First-principles data

- CoTbH₄ (Cmcm): DFT-HSE06 (remark: 4f levels left out) calculated band gap 1.11 eV
- Tl2Ca3O6 (Pbam): DFT-r2SCAN elastic constant (C44) 29.6 GPa, elastic constant (C55) 52.1 GPa, elastic constant (C66) 51.8 GPa
- CsNaZn3O4 (Cm): DFT-r2SCAN electrons per atom (filled shells, Cs 5p) 5.9, band centre from the valence band top (filled shells, Cs 5p) -7.65 eV, electrons per atom (filled shells, Zn 3d) 9.9, band centre from the valence band top (filled shells, Zn 3d) -4.89 eV, electrons per atom (filled shells, O 2p) 5.4, band centre from the valence band top (filled shells, O 2p) -2.19 eV
- fluorite-type CrO₂ (Fm3̄m): LDA+U lowest optical phonon at the zone centre (negative if imaginary) 428.3 cm⁻¹
- ordered HgSn₀.₅Ge₀.₅P₂ (I4̄): DFT (LDA) calculated band gap 0.00 eV
- AlNa₅O₄ (Pbca): DFT-r2SCAN electron effective mass 0.43 m_e
- ordered In₀.₇₅Ga₀.₂₅N (Cm), hole carriers: HSE06 + spin-orbit coupling highest power factor over relaxation time (with a coefficient of at least 100 microvolt per K, 300 K) 11 ×10¹⁰ W/(m K² s)
- Sr3Al2P4 (C2/c): strained cells' levels (r²SCAN, without spin-orbit coupling) holes' deformation potential 2.7 eV